Computed values

At the r2SCAN+rVV10 level, rhombohedral TlAgSr2Br6 (space group R3) shows an ab-plane effective electron mass of 0.61 m_e and a me* along c of 2.0 m_e.